Computed values

With DFT-HSE06, we obtain for AsB4P2Sb (Pm, #6) a calculated band gap of 0.94 eV.
Calculations on Co_{In} in wolframite-type indium orthovanadate with r2SCAN with HSE06 band edges (remark: further charges may be stable) yield a zero phonon line (hole capture at charge -1) of 1.78 eV, a relaxation energy (hole capture at charge -1) of 0.54 eV, a mean phonon energy (hole capture at charge -1) of 66 meV, a lower bound on the Huang Rhys factor (hole capture at charge -1) of 8.3 and an emission peak if radiative (hole capture at charge -1) of 1.24 eV.
Calculations on CoO7Sr3Ta (Aea2, #41) with r2SCAN+U yield an energy above hull of 26 meV/atom, a density of 6.30 g/cm³ and a formation energy with spin-orbit coupling of -2.889 eV/atom.
With DFT-r2SCAN, we obtain for CsCu3O2 (P-3m1, #164) a shear modulus of 10 GPa and a Young's modulus of 26 GPa.